Computed values

According to r²SCAN, SrGaAsO in #186 (remark: signs depend on the cell's orientation) has a Pockels coefficient (r33) of 1.84 pm/V, a Pockels coefficient (r51) of 1.12 pm/V and a Pockels coefficient (r13) of 0.41 pm/V.